Calculated properties

C40 VSi2 (P6422), (11-21) surface / DFT (r2SCAN) / non-dissociative H₂O adsorption energy with the r2SCAN functional: -0.90 eV